Calculations on C$_{15}$H$_{17}$BrN$_{2}$O$_{4}$ in P2$_{1}$ with r2SCAN+rVV10 yield an electron effective mass for density of states calculations of 9.3 m₀, an effective density of states at the conduction band edge at 300 K of 7.1e+20 cm^-3, an energy separation to the next conduction band of 0.00 eV, an effective mass of a hole (m*$_{h}$) of 12 m₀, a density of states effective mass of holes of 7.6 m₀ and an effective valence band density of states (300 K) of 5.2e+20 cm^-3.
Calculations on C$_{13}$H$_{16}$N$_{4}$O$_{2}$ in P$\bar{1}$ with r2SCAN+rVV10 yield an electron effective mass for density of states calculations of 3.6 m₀, an effective density of states at the conduction band edge at 300 K of 1.7e+20 cm^-3, an energy separation to the next conduction band of 0.00 eV, an effective mass of a hole (m*$_{h}$) of 38 m₀, a density of states effective mass of holes of 13 m₀ and an effective valence band density of states (300 K) of 1.2e+21 cm^-3.
Calculations on BaMnH2Cl8 in C2/m with r2SCAN+U+rVV10 yield an electron effective mass for density of states calculations of 20 m₀, an effective density of states at the conduction band edge at 300 K of 2.3e+21 cm^-3, an energy difference from the first conduction band to the next with the same spin of 0.11 eV, an effective mass of a hole (m*$_{h}$) of 2.5 m₀, a density of states effective mass of holes of 6.4 m₀ and an effective valence band density of states (300 K) of 4.1e+20 cm^-3.
With r2SCAN+rVV10, we obtain for RbTlBeBr$_{4}$ in P2$_{1}$/m an electron effective mass for density of states calculations of 1.6 m₀, an effective density of states at the conduction band edge at 300 K of 5.2e+19 cm^-3, an energy separation to the next conduction band of 0.21 eV, an effective mass of a hole (m*$_{h}$) of 2.2 m₀, a density of states effective mass of holes of 4.0 m₀ and an effective valence band density of states (300 K) of 2e+20 cm^-3.
Calculations on Sr$_{2}$NiMoO$_{6}$ in Fm$\bar{3}$m with r2SCAN+U yield an electron effective mass for density of states calculations of 6.0 m₀, an effective density of states at the conduction band edge at 300 K of 3.7e+20 cm^-3, an energy difference from the first conduction band to the next with the same spin of 0.07 eV, an effective mass of a hole (m*$_{h}$) of 2.8 m₀, a density of states effective mass of holes of 13 m₀ and an effective valence band density of states (300 K) of 1.2e+21 cm^-3.
With DFT-r2SCAN, we obtain for CuScW$_{2}$O$_{8}$ in P$\bar{1}$ an electron effective mass for density of states calculations of 3.6 m₀, an effective density of states at the conduction band edge at 300 K of 1.7e+20 cm^-3, an energy separation to the next conduction band of 0.27 eV, an effective mass of a hole (m*$_{h}$) of 3.2 m₀, a density of states effective mass of holes of 3.0 m₀ and an effective valence band density of states (300 K) of 1.3e+20 cm^-3.
Calculations on C$_{8}$H$_{7}$IO$_{2}$Ru in P$\bar{1}$ with r2SCAN+rVV10 yield an electron effective mass for density of states calculations of 4.6 m₀, an effective density of states at the conduction band edge at 300 K of 2.5e+20 cm^-3, an energy separation to the next conduction band of 0.01 eV, an effective mass of a hole (m*$_{h}$) of 23 m₀, a density of states effective mass of holes of 14 m₀ and an effective valence band density of states (300 K) of 1.4e+21 cm^-3.
Calculations on C$_{24}$H$_{34}$N$_{4}$O$_{6}$ in P$\bar{1}$ with r2SCAN+rVV10 yield an electron effective mass for density of states calculations of 3.3 m₀, an effective density of states at the conduction band edge at 300 K of 1.5e+20 cm^-3, an energy separation to the next conduction band of 0.06 eV, an effective mass of a hole (m*$_{h}$) of 3.3 m₀, a density of states effective mass of holes of 4.0 m₀ and an effective valence band density of states (300 K) of 2e+20 cm^-3.
With r2SCAN+rVV10, we obtain for Ac₂FNTe in No. 119 an electron effective mass for density of states calculations of 0.63 m₀, an effective density of states at the conduction band edge at 300 K of 1.2e+19 cm^-3, an energy separation to the next conduction band of 0.29 eV, an effective mass of a hole (m*$_{h}$) of 1.3 m₀, a density of states effective mass of holes of 3.0 m₀ and an effective valence band density of states (300 K) of 1.3e+20 cm^-3.
With r2SCAN+U+rVV10, we obtain for PbMnInCl$_{5}$ in C2/c an electron effective mass for density of states calculations of 1.8 m₀, an effective density of states at the conduction band edge at 300 K of 6.2e+19 cm^-3, an energy difference from the first conduction band to the next with the same spin of 0.14 eV, an effective mass of a hole (m*$_{h}$) of 9.7 m₀, a density of states effective mass of holes of 8.6 m₀ and an effective valence band density of states (300 K) of 6.3e+20 cm^-3.
Calculations on K2AmTe3O12 in R-3m with DFT-r2SCAN yield an electron effective mass for density of states calculations of 5.9 m₀, an effective density of states at the conduction band edge at 300 K of 3.6e+20 cm^-3, an energy difference from the first conduction band to the next with the same spin of 0.01 eV, an effective mass of a hole (m*$_{h}$) of 11 m₀, a density of states effective mass of holes of 7.4 m₀ and an effective valence band density of states (300 K) of 5e+20 cm^-3.
Calculations on C13H14MnNO3 in C2 with r2SCAN+rVV10 yield an electron effective mass for density of states calculations of 5.9 m₀, an effective density of states at the conduction band edge at 300 K of 3.6e+20 cm^-3, an energy separation to the next conduction band of 0.03 eV, an effective mass of a hole (m*$_{h}$) of 22 m₀, a density of states effective mass of holes of 13 m₀ and an effective valence band density of states (300 K) of 1.2e+21 cm^-3.
Calculations on ternary skutterudite Ge3Ir2Se3 in R-3 with DFT-r2SCAN yield an electron effective mass for density of states calculations of 0.88 m₀, an effective density of states at the conduction band edge at 300 K of 2.1e+19 cm^-3, an energy separation to the next conduction band of 0.00 eV, an effective mass of a hole (m*$_{h}$) of 0.18 m₀, a density of states effective mass of holes of 0.16 m₀ and an effective valence band density of states (300 K) of 1.6e+18 cm^-3.
With DFT-r2SCAN, we obtain for KTl2In3F12 in R-3m an electron effective mass for density of states calculations of 0.69 m₀, an effective density of states at the conduction band edge at 300 K of 1.4e+19 cm^-3, an energy separation to the next conduction band of 1.69 eV, an effective mass of a hole (m*$_{h}$) of 19 m₀, a density of states effective mass of holes of 21 m₀ and an effective valence band density of states (300 K) of 2.4e+21 cm^-3.
With DFT-r2SCAN, we obtain for CsRb$_{2}$Au$_{3}$ in P4/mmm an electron effective mass for density of states calculations of 0.53 m₀, an effective density of states at the conduction band edge at 300 K of 9.8e+18 cm^-3, an energy separation to the next conduction band of 1.02 eV, an effective mass of a hole (m*$_{h}$) of 0.21 m₀, a density of states effective mass of holes of 0.20 m₀ and an effective valence band density of states (300 K) of 2.2e+18 cm^-3.
With r2SCAN+U, we obtain for NiScAlO$_{4}$ in Imma an electron effective mass for density of states calculations of 3.1 m₀, an effective density of states at the conduction band edge at 300 K of 1.4e+20 cm^-3, an energy difference from the first conduction band to the next with the same spin of 0.00 eV, an effective mass of a hole (m*$_{h}$) of 1.9 m₀, a density of states effective mass of holes of 4.2 m₀ and an effective valence band density of states (300 K) of 2.2e+20 cm^-3.